Simulation summary

Task: estimate the r²SCAN+rVV10 result for InLiCsBr$_3$ (P2$_1$/m).
Answer: NN Li–Br separation 2.48 Å, NN In–Br separation 2.94 Å and NN Cs–Br separation 3.54 Å